Compound  Symmetry  Method  Result
monoclinic Zr2Se3I  P21/m, no. 11  r²SCAN+rVV10  conventional cell volume (Z = 2) 330.0 Å³; volume per atom 27.50 Å³
hexagonal Zr3Rh2IrAl3  P-62m, no. 189  r2SCAN meta-GGA  conventional cell volume (Z = 1) 155.2 Å³
trigonal Y3C2Br  P-3m1, no. 164  PET-OMat-S (machine-learned potential)  unit-cell volume 118.7 Å³; number of formula units Z 1
rhombohedral Au8OF6  R-3, no. 148  r2SCAN meta-GGA  cell volume V (hexagonal axes, Z = 3) 701.8 Å³
SnGe2TiO8  Cmm2  rigid-ion Morse (force field)  unit cell volume 246.5 Å³; number of atoms in the cell 24
monoclinic AlIn3S2Se4  Cm, no. 8  HSE06 hybrid DFT  cell volume 650.3 Å³; number of atoms in the cell 20
monoclinic TiV3CoPd3Si4  Pm, no. 6  DFT (PBEsol)  unit-cell volume (Z = 1) 160.1 Å³; volume per atom 13.34 Å³
monoclinic BiAs3Te3  Cm, no. 8  DFT (PBEsol)  cell volume (Z = 2) 379.6 Å³; volume per atom 27.11 Å³
monoclinic InGaSbAs  Pm, no. 6  SevenNet-l3i5 (machine-learned potential)  cell volume V 238.1 Å³; number of formula units Z 2
tetragonal SrMg2Bi2  I4/mmm, no. 139  PET-MAD-S 1.6 (machine-learned potential)  volume of the unit cell (10 atoms) 311.0 Å³
hexagonal LaLuO3  P63/mmc, no. 194  HSE06 hybrid DFT  unit cell volume 161.8 Å³; number of atoms in the cell 10
monoclinic Ti3GeO8  P2/m, no. 10  PBE0  volume of the unit cell 120.6 Å³; number of atoms in the cell 12